{"formula": "TiCrN", "sg": "P4/nmm", "case": "neutral Ti-on-Cr antisite, 24-atom cell, from the pure elements", "xc": "r²SCAN-L", "remark": "doubtful: it includes the strain energy of another functional's geometry", "defect formation energy [eV]": 0.0}
{"formula": "alpha-potassium erbium double tungstate", "case": "neutral erbium monovacancy, Er-rich conditions", "xc": "r2SCAN", "defect formation energy [eV]": 15.3}
{"formula": "BiNb2K3O9", "sg": "P-3m1, No. 164", "case": "neutral potassium monovacancy (site 2 of 2), 30-atom supercell, elemental reference states", "xc": "HSE06", "remark": "doubtful: it includes the strain energy of another functional's geometry", "defect formation energy [eV]": 5.3}
{"formula": "Ge8SSe7", "sg": "Cm, No. 8", "case": "neutral copper interstitial, 32-atom supercell, elemental reference states", "xc": "SG4", "remark": "doubtful: it includes the strain energy of another functional's geometry", "defect formation energy [eV]": 0.9}
{"formula": "GaPt3La2Si4", "sg": "P-4m2, No. 115", "case": "neutral silicon monovacancy (site 1 of 3), 30-atom supercell, elemental reference states", "xc": "PET-OMat-S (machine-learned potential)", "defect formation energy [eV]": 1.7}
{"formula": "AuCo2Hf5", "sg": "I4/mcm, No. 140", "case": "neutral interstitial hafnium, 32-atom supercell, elemental reference states", "xc": "vdW-DF-cx", "remark": "doubtful: it includes the strain energy of another functional's geometry", "defect formation energy [eV]": 2.0}
{"formula": "MoW2Ta", "sg": "P4mm, No. 99", "case": "neutral tantalum on the tungsten site (8-fold site), 32-atom supercell, elemental reference states", "xc": "PBEsol", "defect formation energy [eV]": -0.2}
{"formula": "alpha-tin(II) sulfide", "sg": "Pnma, No. 62", "case": "neutral tin monovacancy, Sn-rich conditions", "xc": "r²SCAN+rVV10", "defect formation energy [eV]": 1.8}
{"formula": "Sn3NiPd2Sc3", "sg": "P-62m, No. 189", "case": "neutral scandium monovacancy, 27-atom supercell, elemental reference states", "xc": "r2SCAN", "defect formation energy [eV]": 2.8}
{"formula": "Ba4O3", "sg": "R-3m", "case": "neutral O vacancy, O-rich", "xc": "r²SCAN+rVV10", "defect formation energy [eV]": 6.2}
{"formula": "Rh9NbTa2", "sg": "P4/mmm, No. 123", "case": "neutral niobium monovacancy, Nb-rich conditions", "xc": "r2SCAN", "defect formation energy [eV]": 4.3}
{"formula": "In2AuPd5", "sg": "I4/mmm, No. 139", "case": "neutral indium on the palladium site (next to 4 In and 8 Pd), 32-atom supercell, elemental reference states", "xc": "r2SCAN", "defect formation energy [eV]": -0.8}